TaW3C2N2 (Cm) by DFT (r2SCAN) → unit-cell volume 167.7 Å³, number of formula units Z 2
AgCu7O4 (R-3m) by MACE-MPA-0 (machine-learned potential) (remark: doubtful: it relaxed to a cell whose proportions differ from the given one's by over 8%) → cell volume (hexagonal axes, 36 atoms) 496.5 Å³
CsKPdC2 (P3m1) by MACE-MPA-0 (machine-learned potential) → cell volume V 136.7 Å³, number of formula units Z 1
MgTi3Zn2Ga10 (P4/mmm) by DFT (r2SCAN) → cell volume V 247.8 Å³, number of atoms in the cell 16, volume per atom 15.49 Å³
Cs2OsO2F4 (C2/m) by SevenNet-l3i5+D3(BJ) (machine-learned potential) → volume of the conventional unit cell (Z = 2) 343.0 Å³, volume per atom 19.06 Å³
InH2F (P4/mmm) by SCAN → volume of the conventional unit cell (4 atoms) 59.83 Å³
YNi2Tl (Pmma) by DFT (r2SCAN) → unit cell volume (Z = 2) 143.4 Å³, volume per atom 17.93 Å³
Mn2FeO5 (P2_1/m) by r2SCAN+U → unit-cell volume (32 atoms) 353.3 Å³
MnFeRhGe (F-43m) by WC → cell volume V 199.8 Å³, number of atoms in the cell 16, volume per atom 12.49 Å³
ZnSnWSe5 (P1) by r2SCAN+rVV10 → unit cell volume (64 atoms) 1527 Å³
Zr3TaN4 (Pm-3m) by DFT (r2SCAN) → volume of the conventional unit cell 93.20 Å³, number of formula units Z 1
wurtzite gallium antimonide by PET-OMAD-S (machine-learned potential) → unit cell volume 114.0 Å³, number of atoms in the cell 4, volume per atom 28.49 Å³
huntite-type yttrium iron borate (R32) by DFT (r2SCAN) → unit cell volume (hexagonal axes, Z = 3) 597.0 Å³, volume per atom 9.950 Å³
Cd2BiSbO6 (R-3) by DFT-PBEsol → volume of the unit cell (hexagonal axes) 428.4 Å³, number of formula units Z 3, volume per atom 14.28 Å³
Pt2NiCu9 (P4/mmm) by EAM (force field) → volume of the unit cell 140.3 Å³, number of formula units Z 1
Nd2PdAs2 (P6_3/mmc) by DFT (r2SCAN) → cell volume 239.7 Å³, number of formula units Z 2